Computed values

r2SCAN and r2SCAN+rVV10 run on Tl₂HgGeTe₄ (I4̄2m, #121) finished: static dielectric constant κ = 30
DFT-PBEsol run on lithium hydride (R3m, #160), -4.5% equibiaxial strain in (0001) finished: static dielectric constant κ = 11 [experimental value: unstrained LiH (Fm-3m): static permittivity = 12.9 (298 K, lithium-7 isotope)]
DFT-PBEsol run on GaAlBAs₃ (Imm2, #44) (remark: doubtful) finished: static dielectric constant κ = 14
HSEsol run on BeAl₃As₃S (Pmn2₁, #31) finished: static dielectric constant κ = 10
DFT-r2SCAN run on Y₂AgCuO₄ (P6̄m2, #187) finished: static dielectric constant κ = 10
DFT-r2SCAN run on LaLu₃O₆ (Pmn2₁, #31), +2% equibiaxial strain in (100) finished: static dielectric constant κ = 28
DFT-r2SCAN run on NaBaIrH₆ (F4̄3m, #216) finished: static dielectric constant κ = 9
r2SCAN+U and HSE06 run on GaMoF₆ (R3̄, #148) finished: static dielectric constant κ = 5
DFT-PBEsol run on diindium trioxide (C2/m, #12) (remark: doubtful) finished: static dielectric constant κ = 17
r2SCAN and r2SCAN+rVV10 run on GeAs₄Se₈ (F4̄3m, #216) finished: static dielectric constant κ = 30
r2SCAN and HSE06 run on Ca₂YRuO₆ (P2₁/c, #14) finished: static dielectric constant κ = 22
DFT-PBEsol run on Li₂SnGeSe₂S₂ (Cm, #8) finished: static dielectric constant κ = 27
DFT-r2SCAN run on HfTeO₅ (C2/c, #15) finished: static dielectric constant κ = 16
r2SCAN and r2SCAN+rVV10 run on α-PbO (P4/nmm) finished: static dielectric constant κ = 16 [experimental value: static permittivity = 25.9 (tetragonal, 298 K)]
DFT-PBEsol run on Sn₄O₂F₂IBr (Cmm2, #35) finished: static dielectric constant κ = 64
r2SCAN and HSE06 run on herbertsmithite (Cu₃Zn(OH)₆Cl₂) finished: static dielectric constant κ = 7